Simulation summary

[r2SCAN+rVV10] V(110) on Y2O3(110) (bixbyite structure) (remark: this method failed a lab check: a work of adhesion's change between two substrates): separation work = 1.72 J/m2, W_adh (upper limit 2 × metal surface energy) = 1.72 J/m2, equilibrium contact angle = 114 degrees
[r2SCAN+rVV10] Li (110)/Pd5B2 (201): ideal work of separation (W_sep) = 2.62 J/m2, shortest nearest-neighbour distance across the interface = 2.34 Å, Φ(Li) − Φ(Pd5B2) = -1.66 eV
[r2SCAN+rVV10] Pm-3m PbTiO3(110) on I-42d CuInS2(110): ideal work of separation (W_sep) = 1.22 J/m2, shortest nearest-neighbour distance across the interface = 2.20 Å, interface dipole potential step ΔV = -1.17 eV
[r2SCAN+rVV10] P-6m2 MoP(10-10) on P42/mnm MgSb2O6(100) (remark: this method failed a lab check: work of separation): ideal work of separation (W_sep) = 1.43 J/m2
[r2SCAN+rVV10] P6/mmm SrPd5(10-10) on F-43m InP(110) (remark: this method failed a lab check: work of separation): ideal work of separation (W_sep) = 2.83 J/m2
[r2SCAN+rVV10] ZnSe (110)/KHoS2 (10-14): ideal work of separation (W_sep) = 0.540 J/m2, shortest nearest-neighbour distance across the interface = 2.39 Å, interface dipole potential step ΔV = 1.28 eV
[r2SCAN+rVV10] LaS (100)/ZrOS (100) (remark: this method failed a lab check: work of separation): ideal work of separation (W_sep) = 1.86 J/m2
[r2SCAN+rVV10] P42/mnm GeO2(110) on C2/m Ga2O3(100): ideal work of separation (W_sep) = 0.633 J/m2, shortest nearest-neighbour distance across the interface = 2.09 Å, interface dipole potential step ΔV = -0.991 eV
[r2SCAN+rVV10] ZnTe (110)/SnS (100): ideal work of separation (W_sep) = 0.264 J/m2, shortest nearest-neighbour distance across the interface = 3.56 Å, interface dipole potential step ΔV = 0.114 eV
[r2SCAN+rVV10] NaCl (100)/SnO2 (100), fit 2: ideal work of separation (W_sep) = 0.356 J/m2, shortest nearest-neighbour distance across the interface = 2.30 Å, interface dipole potential step ΔV = -1.17 eV
[r2SCAN+rVV10] Cu(111) on GaN(11−20) (wurtzite structure) (remark: this method failed its lab check): separation work = 1.82 J/m2, W_adh (upper limit 2 × metal surface energy) = 1.82 J/m2, equilibrium contact angle = 91 degrees
[r2SCAN+rVV10] AuSn4 (001)/RbBr (100) (remark: this method failed a lab check: work of separation): ideal work of separation (W_sep) = 0.21 J/m2